Simulation summary

[MACE-MPA-0+D3(BJ) (machine-learned potential)] Mg2LaTaO6 (space group C2/m): volume of the conventional unit cell = 271.0 Å³, number of formula units Z = 2